Calculated properties

DFT-r2SCAN predicts that SrZn₂Ti₂O₇ [Imm2, No. 44] has a Δa/a (%) per 1% ΔV/V of 0.21, a percentage b-axis strain at 1% volumetric strain of 0.03 and an axial strain εc (%) at a volume strain of 1% of 0.75.

DFT-r2SCAN predicts that Ba₃V₂O₈ [R3̄m, No. 166] has a Δa/a (%) per 1% ΔV/V of 0.40 and an axial strain εc (%) at a volume strain of 1% of 0.20.

DFT-r2SCAN gives NiPt3Si4 [P21/m] a Δa/a (%) per 1% ΔV/V of 0.32, a percentage b-axis strain at 1% volumetric strain of 0.35 and an axial strain εc (%) at a volume strain of 1% of 0.33.

r²SCAN+U gives Cr3BO6 [Pnma] a Δa/a (%) per 1% ΔV/V of 0.37, a percentage b-axis strain at 1% volumetric strain of 0.33 and an axial strain εc (%) at a volume strain of 1% of 0.29.